Simulation summary

Task: estimate the r2SCAN meta-GGA result for orthorhombic Sr3ZrF10 (space group Cmcm, #63).
Answer: density 4.67 g/cm³, decomposition energy (negative if stable) 2 meV per atom and atomisation energy per atom 5.62 eV atom⁻¹

Task: estimate the r2SCAN meta-GGA result for tetragonal KNiO2 (space group I-42d, #122).
Answer: density 3.66 g/cm³ and atomisation energy per atom 4.07 eV atom⁻¹

Task: estimate the r2SCAN meta-GGA result for Cu0.225Nb0.225Ti0.225Zr0.225Co0.1 metallic glass (remark: a learned potential made the glass).
Answer: density 7.15 g/cm³

Q: What does r2SCAN+rVV10 give for orthorhombic Cu3AsSe4 (space group Pmn21, #31)?
A: The density is 5.73 g/cm³, the decomposition energy (negative if stable) is 7 meV per atom and the atomisation energy per atom is 3.45 eV atom⁻¹.
In experiments on Cu3AsSe4 (I-42m), the density is 5.61 g/cm³.

Task: estimate the r2SCAN+rVV10 result for monoclinic Si3S7 (space group P21/c, #14).
Answer: density 2.15 g/cm³, decomposition energy (negative if stable) 51 meV per atom and atomisation energy per atom 4.23 eV atom⁻¹

Q: What does r2SCAN meta-GGA give for hexagonal YNiZn4 (space group P-6m2, #187)?
A: The density is 7.09 g/cm³, the decomposition energy (negative if stable) is 36 meV per atom, the atomisation energy per atom is 2.79 eV atom⁻¹ and the DOS at EF is 0.45 per eV per atom.

Task: estimate the r2SCAN+rVV10 result for hexagonal Co2NiCu3As3 (space group P63/mmc, #194).
Answer: density 8.81 g/cm³, decomposition energy (negative if stable) 265 meV per atom, atomisation energy per atom 3.97 eV atom⁻¹ and DOS at EF 0.48 per eV per atom

Q: What does r2SCAN meta-GGA give for orthorhombic Cr2Fe (space group Fmmm, #69) (remark: elastically unstable)?
A: The density is 6.83 g/cm³.